Computed values

r2SCAN+D3(BJ) predicts that AgLuOS (space group Cmme) has a cell volume V (16 atoms) of 268.5 Å³ and a volume per atom of 16.78 Å³.
PET-OMAD-S (machine-learned potential) predicts that InS (space group Pnnm) has a unit-cell volume of 184.5 Å³ and a number of atoms in the cell of 8.
r2SCAN gives ClCs2HO (space group P2_1/m) a unit cell volume of 285.3 Å³ and a number of atoms in the cell of 10.
PBE gives LiMgRh3Zn (space group P-6) a cell volume V (6 atoms) of 85.32 Å³ and a volume per atom of 14.22 Å³.